Simulation summary

CuCd2GaTe4 (I-42m, tetragonal), In-for-Cd substitution, site fraction 1/8 by PET-MAD-S 1.6 (machine-learned potential) => substitution energy 0.41 eV
CsBiN (C2/m, monoclinic), P-for-N substitution, site fraction 1/8 by DFT (LDA) (remark: doubtful: it includes the strain energy of another functional's geometry) => substitution energy 0.47 eV
In3Bi3Se8 (R-3m, rhombohedral), Te-for-Bi substitution, site fraction 1/6 by DFT-HSE06 (remark: doubtful: it includes the strain energy of another functional's geometry) => substitution energy 1.50 eV
Cu5Sb (C2/m, monoclinic), Pb-for-Sb substitution, site fraction 1/6 by DFT-PBEsol => substitution energy 0.71 eV
ZrSnS3Se (P3m1, trigonal), Sb-for-Sn substitution (site 1 of 2), site fraction 1/6 by MACE-MPA-0+D3(BJ) (machine-learned potential) => substitution energy 0.83 eV
LiZr3 (I4/mmm, tetragonal), W-for-Li substitution, site fraction 1/8 by DFT-r2SCAN => substitution energy 0.22 eV
TlSnCl3 (R3c, rhombohedral), Se-for-Cl substitution, site fraction 1/18 by AM05 (remark: doubtful: it includes the strain energy of another functional's geometry) => substitution energy 1.82 eV
TaSi3C4 (P3m1, trigonal), N-for-C substitution (site 3 of 4), site fraction 1/16 by optB88-vdW (remark: doubtful: it includes the strain energy of another functional's geometry) => substitution energy -1.12 eV
HfCo4As2 (P42/mnm), Sn substituting for As, 1 in 8 by MACE-MPA-0 (machine-learned potential) => substitution energy 1.55 eV
NbRhCu4 (F-43m, cubic), Hf-for-Nb substitution, site fraction 1/4 by DFT-r2SCAN => substitution energy -1.13 eV
HgSe (P42/mnm), Ga substituting for Hg, 1 in 16 by DFT-r2SCAN (remark: doubtful) => substitution energy -0.43 eV
In2Al5P3As4 (R3m), Sb substituting for As (site 3 of 4), 1 in 12 by DFT-r2SCAN => substitution energy 0.80 eV
Hf3GeO8 (I-42m, tetragonal), Lu-for-Hf substitution (8-fold site), site fraction 1/12 by r2SCAN+D3(BJ) => substitution energy 2.63 eV
Sr2Pt4Ga3As (C222), Co substituting for Pt (site 1 of 3), 1 in 12 by DFT-r2SCAN => substitution energy 1.73 eV
Ba2Zn2AsSbF2 (P4mm, tetragonal), Ga-for-Zn substitution, site fraction 1/8 by DFT-HSE06 (remark: doubtful: it includes the strain energy of another functional's geometry) => substitution energy 0.59 eV
Pd5Al3 (Pbam, orthorhombic), Li-for-Al substitution (8-fold site), site fraction 1/12 by DFT-r2SCAN => substitution energy 0.85 eV
rock-salt PbSe, N-for-Se substitution, site fraction 1/16 by r2SCAN+rVV10+SOC (remark: doubtful: it includes the strain energy of another functional's geometry) => substitution energy 3.73 eV
Mg6ZnGa (Fmmm, orthorhombic), Sn-for-Mg substitution (next to 2 Ga, 8 Mg and 2 Zn), site fraction 1/24 by DFT-HSE06 => substitution energy -0.11 eV
L12 TaRh3 (Pm-3m, cubic), Mo-for-Rh substitution, site fraction 1/24 by DFT-PBEsol => substitution energy 1.19 eV
Ca4Al6O13 (I-43m, cubic), C-for-Al substitution, site fraction 1/12 by DFT-PBEsol => substitution energy 6.82 eV
orthorhombic PdSe2, Hf-for-Pd substitution, site fraction 1/8 by r2SCAN+SOC (remark: doubtful: it includes the strain energy of another functional's geometry) => substitution energy -1.63 eV
rhombohedral BiAlO3, P-for-Al substitution, site fraction 1/8 by r2SCAN+rVV10 => substitution energy 6.57 eV
Zn3Al (P4/mmm, tetragonal), Ni-for-Zn substitution (next to 4 Al and 8 Zn), site fraction 1/24 by DFT-r2SCAN (remark: doubtful) => substitution energy -0.93 eV
Hg2ZnSTe2 (Cm, monoclinic), Se-for-Te substitution (site 2 of 4), site fraction 1/12 by DFT-PBEsol => substitution energy -0.37 eV